Simulation summary

Ca2YbSe3 (P-3m1) by HSE → calculated electronic band gap 1.42 eV
Ti3MnCo2 (P4/mmm) by r²SCAN+SOC → spin magnetization 0.17 T